Simulation summary

[PET-MAD-S 1.6 (machine-learned potential)] Rb2Zn2H4ClF in I4/mmm: lowest q = 0 optical phonon frequency ν_opt (minus sign if imaginary) = -1178 1/cm
[PBEsol] PbB2SnO6 in R-3: lowest q = 0 optical phonon frequency ν_opt (minus sign if imaginary) = 83.39 1/cm, relative permittivity ε_r (electronic contribution, averaged over directions) = 4.043, direction-averaged n(0) = 2.011, birefringence n_∥ − n_⊥ relative to the optic axis = -0.106
[r2SCAN+D3(BJ)-ATM] RbPtO6Br in P312: lowest q = 0 optical phonon frequency ν_opt (minus sign if imaginary) = 70.13 1/cm, relative permittivity ε_r (electronic contribution, averaged over directions) = 4.563, direction-averaged n(0) = 2.136
[PBEsol] NaTaN2 in R-3m, at a pressure of 10 GPa: lowest q = 0 optical phonon frequency ν_opt (minus sign if imaginary) = 121.5 1/cm, Tr(κ_L)/3 at 300 K = 9.379 W/(m K), phonon thermal conductivity perpendicular to the c-axis at 300 K = 10.86 W/(m K), lattice thermal conductivity κ_L along c at 300 K = 6.420 W/(m K), κ_l,avg (300 K, no isotope scattering) = 9.379 W/(m K)
[BEEF-vdW] N in P-1: lowest q = 0 optical phonon frequency ν_opt (minus sign if imaginary) = 62.82 1/cm
[PBEsol] Sn3Ge3N8 in R-3m: lowest q = 0 optical phonon frequency ν_opt (minus sign if imaginary) = 128.4 1/cm
[PBEsol] Nb2GaC MAX phase, +0.75% equibiaxial strain in (0001): lowest q = 0 optical phonon frequency ν_opt (minus sign if imaginary) = 83.38 1/cm
[HSE06] Pt2Mg3 in P-3m1: lowest q = 0 optical phonon frequency ν_opt (minus sign if imaginary) = 86.28 1/cm
[HSE06] BaB2HfO6 in R-3, +1% uniaxial deformation along [11-20]: lowest q = 0 optical phonon frequency ν_opt (minus sign if imaginary) = 80.47 1/cm
[HSE06] Y3Pt2Ga in P4/mmm: lowest q = 0 optical phonon frequency ν_opt (minus sign if imaginary) = 45.75 1/cm
[PBEsol] ilmenite-type ZnTiO3, +2.4% biaxial (0001) strain at constant perpendicular cell length: lowest q = 0 optical phonon frequency ν_opt (minus sign if imaginary) = 115.7 1/cm, relative permittivity ε_r (electronic contribution, averaged over directions) = 5.934, direction-averaged n(0) = 2.436, birefringence n_∥ − n_⊥ relative to the optic axis = -0.271
[r2SCAN] K2RbTlI4 in P2/m: lowest q = 0 optical phonon frequency ν_opt (minus sign if imaginary) = 24.19 1/cm, relative permittivity ε_r (electronic contribution, averaged over directions) = 3.158, direction-averaged n(0) = 1.777